1. LaPaN2Se (#107): r²SCAN shifted to the HSE06 gap static refractive index n(0) 2.84, optical dielectric constant 8.06, index of refraction n for 589 nm light 3.11, static electronic birefringence 0.197, birefringence at a wavelength of 589 nm 0.266, direct-transition absorption onset at α = 1 × 10⁴ cm⁻¹ 2.70 eV